With r2SCAN, we obtain for CaAu3B in P4mm a calculated E_gap of 0.00 eV.
With r2SCAN+rVV10, we obtain for GdBi31O16Se32 in P4mm a calculated E_gap of 0.95 eV.
With HSE06, we obtain for C12H9BrO in Cc a calculated E_gap of 4.36 eV.
Calculations on Zr4NiSi4 in C2/m with PBEsol yield a calculated E_gap of 0.00 eV.
With r2SCAN, we obtain for Sc2ZrCoCu2Al3 in Amm2 a calculated E_gap of 0.00 eV.
With HSE06, we obtain for ScHf4TaO12 in P2_1 a calculated E_gap of 5.23 eV.
As measured, As (amorphous) at ambient pressure has a band gap of 1.18 eV (300 K). With rVV10, we obtain for rhombohedral As (P = 0.5 GPa) a calculated E_gap of 0.00 eV.
With r2SCAN, we obtain for CaAu4Al in Cmcm a calculated E_gap of 0.00 eV.
Calculations on Cs3PbSb3 in Cm with LAK yield a calculated E_gap of 0.00 eV.
Calculations on BaRhZn2 in R-3m with HSE06 yield a calculated E_gap of 0.00 eV.
With r2SCAN, we obtain for PdSeO4 in C2/c (uniaxial strain ∥ [100]: +2.4%) a calculated E_gap of 1.68 eV.
In the lab, SrGa2O4 (phase not stated) shows an optical gap of 4.7 eV (optical absorption). With HSE06, we obtain for SrGa2O4 in P2_1/c a calculated E_gap of 4.93 eV.
Calculations on BaInGa in C2/m with r2SCAN yield a calculated E_gap of 0.00 eV.
Calculations on Ti3ZrC3 in Cmcm with HSE06 yield a calculated E_gap of 0.00 eV.
Calculations on KNbO3 in Pm-3m with PBE0 yield a calculated E_gap of 3.60 eV.
With HSE06, we obtain for LaAm3N4 in Cmmm a calculated E_gap of 0.00 eV.
In experiments on CuGaSe2 (I-42d), the band gap is 1.7 eV (chalcopyrite, direct). Calculations on chalcopyrite CuGaSe2 with vdW-DF-cx yield a calculated E_gap of 0.32 eV.
With HSE06, we obtain for a random mixed crystal of HgS1−xTex (x = 0.119) in P3_221 a calculated E_gap of 1.91 eV.
With HSE06, we obtain for NaCuZrTe3 in Pnma a calculated E_gap of 0.52 eV.
Calculations on NaCdClBr2 in P2_1/m with HSE06 yield a calculated E_gap of 4.38 eV.
With HSE06, we obtain for AgZnGa6 in P4/mmm (fixed MgZnGa6 cell) a calculated E_gap of 0.00 eV.
With HSE06, we obtain for PON3F2 in P-1 a calculated E_gap of 6.38 eV.
With HSE06, we obtain for Cs2NaTlAs2 in Ibam a calculated E_gap of 1.11 eV.
Calculations on Ba(O2)3 in C2/c with HSE06 yield a calculated E_gap of 1.23 eV.
Calculations on MgGa2SnN4 in Pmn2_1 with HSE06 yield a calculated E_gap of 2.57 eV.
With r2SCAN, we obtain for ZrVCr4 in F-43m a calculated E_gap of 0.00 eV.
Calculations on Rh5AuIn4 in P4/mmm with HSE06 yield a calculated E_gap of 0.00 eV.
With HSE06, we obtain for LaAlWO6 in P-31c a calculated E_gap of 4.65 eV.
With HSE06, we obtain for RbHgSbCl6 in P312 a calculated E_gap of 3.40 eV.
With r2SCAN+rVV10, we obtain for Gd2H2BrCl3 in P3m1 a calculated E_gap of 3.51 eV.
Calculations on ThGeSe in I4/mmm with HISS yield a calculated E_gap of 0.00 eV.
Calculations on ZnScMo3O8 in Cc with HSE06 yield a calculated E_gap of 1.55 eV.